First-principles data

[r2SCAN+rVV10] lutetium hafnate pyrochlore: total magnetic moment = 0.00 μB/formula unit
[r2SCAN] intermetallic YRhHgZn3 in R3m, rhombohedral: magnetic moment per formula unit = 0.00 μB
[r2SCAN+rVV10] NaLaCuTe4 in P4/nmm: total spin moment = 0.00 μB per formula unit
[r2SCAN+rVV10] bismuth scandium sulfide (BiScS2) in C2/c, monoclinic: total moment μ_tot = 0.00 μB per formula unit
[optB86b-vdW] LaZnSb2 in P21/c: magnetic moment = 0.00 μB per formula unit
[LDA] Ba2ZrRuO6 in C2/m (remark: another spin order may be lower): total spin moment = 1.23 μB per formula unit
[PBE+U] calcium ruthenium iron oxide (Ca3RuFeO6) in R-3c, rhombohedral (remark: another spin order may be lower): magnetic moment per formula unit = 6.00 μB
[r2SCAN+rVV10] orthorhombic cesium lead tribromide in Pnma, orthorhombic: total spin moment = 0.00 μB/formula unit
[revTPSS] MnSn4Te2Se3 in Cm (remark: another spin order may be lower): net magnetic moment = 5.0 μB per formula unit
[PBE] TaVSe5 in I4mm (remark: another spin order may be lower): total spin moment = 0.90 μB/formula unit
[mBEEF] L12 triiron aluminide in Pm-3m, cubic: total spin moment per formula unit = 7.19 μB
[HSE03] chromium silver sulfide (Cr2AgS4) in C2/m, monoclinic: total moment μ_tot = 5.13 μB per formula unit
[OFR2] FeSi2 (iron disilicide) in P4/mmm, tetragonal: net magnetic moment = 0.00 μB/formula unit
[r2SCAN] V3Ti2CN4 in P-6m2, hexagonal (remark: another spin order may be lower): magnetic moment = 1.20 μB per formula unit
[PBE+D3] P2O2Cl8 in P-1, triclinic: total magnetic moment per formula unit = 0.00 μB
[r2SCAN] nickel iron oxide (Ni2FeO4) in Cmmm, orthorhombic: net magnetic moment = 0.00 μB per formula unit
[r2SCAN] protactinium antimonide (Pa2Sb) in I4/mmm, tetragonal: total moment μ_tot = 1.48 μB per formula unit
[vdW-DF-cx] SnP2S6 in R3: total spin moment per formula unit = 0.00 μB
[r2SCAN] Th3B4O12 in I-43d, cubic: net magnetic moment per f.u. = 0.00 Bohr magnetons
[r2SCAN] Co3B in I-4: magnetic moment per formula unit = 4.5 μB
[r2SCAN] RuTl2Br2F4 in P-1, triclinic: total magnetic moment = 0.00 μB/formula unit
[HSE06] CaGa2S4 in P21/c: total spin moment = 0.00 μB/formula unit
[r2SCAN] intermetallic Co5Pt2Cu in P3m1, trigonal (remark: another spin order may be lower): net moment = 9.62 μB/formula unit
[PBEsol] Mn3Fe3Co2Pt2 in P4mm (remark: another spin order may be lower): net magnetic moment per f.u. = 18.98 Bohr magnetons
[r2SCAN] vanadium iron silicide (VFe3Si2) in C2/m, monoclinic: magnetic moment per formula unit = 0.00 μB
[HSE06] RhVO4 (rhodium vanadate) in I41md, tetragonal: net moment per formula unit = 0.00 μB
[PBEsol] NbSiAs in P4/nmm: total magnetic moment per formula unit = 0.00 μB
[r2SCAN] intermetallic La3SmAl2 in Pmc21, orthorhombic (remark: 4f moments left out): magnetic moment per formula unit = 0.00 μB
[r2SCAN] ReTa2SeS5 in Cm, monoclinic: magnetic moment = 0.00 μB per formula unit
[r2SCAN] intermetallic Na2PtAl2 in R-3m, rhombohedral: net moment per formula unit = 0.00 μB
[PBEsol+SOC] samarium cobalt silicide (SmCoSi) in P4/nmm, tetragonal (remark: other calculations of this phase find no net moment): magnetic moment per formula unit = 5.97 μB
[PBE] intermetallic EuGa in Cmcm, orthorhombic: magnetic moment per formula unit = 7.17 μB